Crystal, Space group, Method, Formation energy [eV per atom]
tetragonal Ta4CoP, I422, r2SCAN, -0.6
monoclinic CaSc2O4, P2_1/m, PBEsol, -3.4
orthorhombic MgNi5As2, Immm, r2SCAN, -0.3
monoclinic LaMnHfO5, Cc, r2SCAN+U, -3.3